First-principles data

Within DFT (r2SCAN), Cu4ZnCdAl2Te8 (Amm2) (+1% biaxial strain in the (001) plane) is found to have a largest Cd–ligand distance in the first coordination shell of 2.801 Å and an ε$_{zz}$ (z normal to the (001) plane) of -1.403 %.